DFT results

Formula  Symmetry  Method  Result
F1 O9 Pb2 Sb3  R-3  HSE06+D3  unit cell volume (hexagonal axes, 90 atoms) 1390 Å³
Ti4Nb2Ge3C3  C2/c  r2SCAN meta-GGA  unit cell volume 652.3 Å³; number of formula units Z 4; volume per atom 13.59 Å³
Ge3 S2 Se1  C2/c  r2SCAN+rVV10  unit cell volume (Z = 4) 486.3 Å³
Se2 Sn2 W1  P6₃/mmc  rev-vdW-DF2  unit cell volume (10 atoms) 251.3 Å³
Hf3 S8 W1  P-6m2  r2SCAN+D3(BJ)  unit cell volume 252.4 Å³; number of atoms in the cell 12
Ga1 In1 N3 Sc1  Cm  GGA-PBE  unit cell volume (Z = 4) 337.0 Å³
Ag1 Al1 O8 Te2  C2/m  r2SCAN meta-GGA  unit cell volume 332.5 Å³; number of formula units Z 2
Bi2 Rh3 S2  R-3m  r2SCAN meta-GGA  unit cell volume (hexagonal axes, Z = 3) 405.3 Å³
Br4 Cl2 Cs2 Pd1  I4/mmm  r2SCAN+rVV10  unit cell volume (Z = 2) 566.3 Å³
Ti1 V10 Zr1  C2/m  BEEF-vdW  unit cell volume 349.3 Å³; number of formula units Z 2
Hf2 S5 Te1 Zr1  P1  r2SCAN+D3(BJ)  unit cell volume 219.0 Å³; number of formula units Z 1; volume per atom 24.34 Å³
V3GaC2  P63/mmc  GGA-PBEsol  unit cell volume (12 atoms) 127.4 Å³; volume per atom 10.62 Å³
half-Heusler HfPdSn  -  GGA-PBE  unit cell volume (12 atoms) 258.0 Å³
Mo1 N1 Nb1  P4/nmm  r2SCAN meta-GGA  unit cell volume 74.49 Å³; number of atoms in the cell 6; volume per atom 12.41 Å³
zirconium titanate (ZrTiO₄)  P2₁/m  GGA-PBEsol  unit cell volume 128.5 Å³; number of atoms in the cell 12
V6NiPd  Pm-3  r2SCAN meta-GGA  unit cell volume (Z = 1) 105.0 Å³